First-principles data

At the r2SCAN level, AuRhTaTi (P4mm) shows an E$_{hull}$ of 73 meV atom⁻¹, a crystal binding energy relative to isolated atoms of 5.85 eV/atom, a total DOS at the Fermi energy of 0.48 per eV per atom, a Sommerfeld parameter γ from the bare DOS at E$_F$ of 4.56 mJ/(mol K²), a volumetric mass density of 13.45 g/cc and a formation energy E$_f$ calculated with spin–orbit coupling (SOC) of -0.497 eV/atom.
At the r2SCAN level, Ga$_4$Pd$_6$Ba (P-6m2) shows an E$_{hull}$ of 20 meV atom⁻¹, a crystal binding energy relative to isolated atoms of 4.15 eV/atom, a total DOS at the Fermi energy of 0.41 per eV per atom, a Sommerfeld parameter γ from the bare DOS at E$_F$ of 10.8 mJ/(mol K²) and a volumetric mass density of 9.27 g/cc.
At the r2SCAN level, Pd$_2$Ir$_2$La$_3$Ge$_4$ (Immm) shows an E$_{hull}$ of 0.0 meV atom⁻¹, a crystal binding energy relative to isolated atoms of 5.50 eV/atom, a total DOS at the Fermi energy of 0.57 per eV per atom, a Sommerfeld parameter γ from the bare DOS at E$_F$ of 14.7 mJ/(mol K²), a volumetric mass density of 9.44 g/cc and a formation energy E$_f$ calculated with spin–orbit coupling (SOC) of -0.969 eV/atom.
According to r2SCAN+rVV10, Sn$_2$NpTl$_3$Se$_6$ (C2/m) has an E$_{hull}$ of 21 meV atom⁻¹, a crystal binding energy relative to isolated atoms of 3.68 eV/atom, a total DOS at the Fermi energy of 0.50 per eV per atom, a Sommerfeld parameter γ from the bare DOS at E$_F$ of 14.3 mJ/(mol K²) and a volumetric mass density of 7.49 g/cc.
At the PBEsol+DMFT level, PtMn$_3$ (Pm-3n) (remark: not the ground state) shows a γ of 67.28 mJ/(mol K²).
According to r2SCAN, In$_8$AgCa$_2$ (P4/mmm) has an E$_{hull}$ of 24 meV atom⁻¹, a crystal binding energy relative to isolated atoms of 2.70 eV/atom, a total DOS at the Fermi energy of 0.47 per eV per atom, a Sommerfeld parameter γ from the bare DOS at E$_F$ of 12.1 mJ/(mol K²) and a volumetric mass density of 6.60 g/cc.
According to r2SCAN, Ir$_3$RhV$_2$ (Cmmm) has an E$_{hull}$ of 25 meV atom⁻¹, a crystal binding energy relative to isolated atoms of 6.54 eV/atom, a total DOS at the Fermi energy of 0.63 per eV per atom, a Sommerfeld parameter γ from the bare DOS at E$_F$ of 8.94 mJ/(mol K²), a volumetric mass density of 15.76 g/cc and a formation energy E$_f$ calculated with spin–orbit coupling (SOC) of -0.518 eV/atom.
According to r2SCAN, NbNiSi (Pnma) has an E$_{hull}$ of 0.0 meV atom⁻¹, a crystal binding energy relative to isolated atoms of 6.01 eV/atom, a total DOS at the Fermi energy of 0.61 per eV per atom, a Sommerfeld parameter γ from the bare DOS at E$_F$ of 4.29 mJ/(mol K²) and a volumetric mass density of 7.43 g/cc.
At the PBEsol+DMFT level, MoTa$_4$ (R-3m) shows a γ of 14.380 mJ/(mol K²).
At the r2SCAN level, MnPd2Zn (Pmmm) shows an E$_{hull}$ of 8 meV atom⁻¹, a crystal binding energy relative to isolated atoms of 3.79 eV/atom, a total DOS at the Fermi energy of 0.22 per eV per atom, a Sommerfeld parameter γ from the bare DOS at E$_F$ of 2.04 mJ/(mol K²) and a volumetric mass density of 9.63 g/cc.
At the r2SCAN+U level, trigonal Mn$_3$B$_7$O$_{13}$F boracite shows a phonon contribution to the entropy (T = 50 K) of 10 J/(mol K), a phonon contribution to the entropy (T = 100 K) of 53 J/(mol K), a phonon contribution to the entropy (T = 200 K) of 163 J/(mol K), a phonon contribution to the entropy (T = 298 K) of 271 J/(mol K), a phonon contribution to the entropy (T = 600 K) of 559 J/(mol K) and a phonon contribution to the entropy (T = 1000 K) of 826 J/(mol K).
At the r2SCAN level, Zr5In3B (P63/mcm) shows an E$_{hull}$ of 0.0 meV atom⁻¹, a crystal binding energy relative to isolated atoms of 5.16 eV/atom, a total DOS at the Fermi energy of 0.58 per eV per atom, a Sommerfeld parameter γ from the bare DOS at E$_F$ of 12.33 mJ/(mol K²) and a volumetric mass density of 7.23 g/cc.
At the r2SCAN level, amorphous Al$_6$Si$_{29}$W$_{65}$ (remark: a learned potential made the glass; some cells are partly ordered) shows a D(E$_F$) of 0.51 per eV per atom and a bare linear-in-T coefficient of the electronic specific heat of 1.4 ×10⁻⁴ k_B/K per atom.
At the PBEsol+DMFT level, SnV$_2$BaO$_6$ (P4/mmm) shows a γ of 17.55 mJ/(mol K²).
According to r2SCAN+rVV10, YCeSbI$_2$ (P3m1) has an E$_{hull}$ of 2 meV atom⁻¹, a crystal binding energy relative to isolated atoms of 4.39 eV/atom, a total DOS at the Fermi energy of 0.46 per eV per atom, a Sommerfeld parameter γ from the bare DOS at E$_F$ of 5.45 mJ/(mol K²), a volumetric mass density of 5.52 g/cc and a formation energy E$_f$ calculated with spin–orbit coupling (SOC) of -1.502 eV/atom.
At the r2SCAN level, Pd$_5$Mo (P-62m) shows an E$_{hull}$ of 46 meV atom⁻¹, a crystal binding energy relative to isolated atoms of 4.40 eV/atom, a total DOS at the Fermi energy of 0.99 per eV per atom, a Sommerfeld parameter γ from the bare DOS at E$_F$ of 13.98 mJ/(mol K²) and a volumetric mass density of 11.71 g/cc.
According to PBEsol+DMFT, Cu$_2$Fe$_3$Ho (P6/mmm) has a γ of 77.64 mJ/(mol K²).
According to r2SCAN, Sc2RhZn16 (R3m) has an E$_{hull}$ of 33 meV atom⁻¹, a crystal binding energy relative to isolated atoms of 2.21 eV/atom, a total DOS at the Fermi energy of 0.42 per eV per atom, a Sommerfeld parameter γ from the bare DOS at E$_F$ of 18.8 mJ/(mol K²) and a volumetric mass density of 7.29 g/cc.
According to r2SCAN, Al$_3$InY$_3$ (C2/m) has an E$_{hull}$ of 79 meV atom⁻¹, a crystal binding energy relative to isolated atoms of 4.15 eV/atom, a total DOS at the Fermi energy of 0.53 per eV per atom, a Sommerfeld parameter γ from the bare DOS at E$_F$ of 8.68 mJ/(mol K²) and a volumetric mass density of 4.48 g/cc.
According to r2SCAN, InIr$_6$B$_5$ (C2/m) has an E$_{hull}$ of 82 meV atom⁻¹, a crystal binding energy relative to isolated atoms of 6.53 eV/atom, a total DOS at the Fermi energy of 0.35 per eV per atom, a Sommerfeld parameter γ from the bare DOS at E$_F$ of 9.8 mJ/(mol K²), a volumetric mass density of 14.51 g/cc and a formation energy E$_f$ calculated with spin–orbit coupling (SOC) of -0.164 eV/atom.
According to PBEsol+DMFT, ZrNbAlC (P-3m1) has a γ of 3.576 mJ/(mol K²).
According to PBEsol+DMFT, a film with its surfaces parallel to the (100) planes of Co$_3$Ru$_2$ (film thickness ~11 Å, {211}-oriented with respect to the parent cubic axes) has a γ of 39.540 mJ/(mol K²).
According to PBEsol+DMFT, CuNiRu (P4mm) has a γ of 13.107 mJ/(mol K²).
At the r2SCAN+rVV10 level, amorphous Si$_{0.56}$Al$_{0.23}$Mg$_{0.21}$O$_{1.675}$ (remark: a learned potential made the glass) shows a phonon entropy S$_{ph}$ (T = 300 K) of 1.72 k_B per atom and a phonon zero-point energy of 96.5 meV atom⁻¹.